Calculated properties

r²SCAN+rVV10 run on HgSeCl (P-1, #2) finished: electron mass (at 6° from a) = 0.19 m_e, electron mass (at 13° from [01−1]) = 0.28 m_e, electron mass (at 27° from [1−1−1]) = 0.44 m_e
DFT (r2SCAN) run on K2MgCl3F (Immm) finished: electron mass (along b) = 0.41 m_e, electron mass (along c) = 0.42 m_e, electron mass (along a) = 0.50 m_e
r²SCAN+rVV10 run on Sr3GeTe4 (Pmn21, #31) finished: electron mass (along b) = 0.25 m_e, electron mass (along c) = 0.26 m_e
r²SCAN+rVV10 run on RbSb3Se5 (Pnma) finished: electron mass (along b) = 0.15 m_e, electron mass (along c) = 0.60 m_e, electron mass (along a) = 2.5 m_e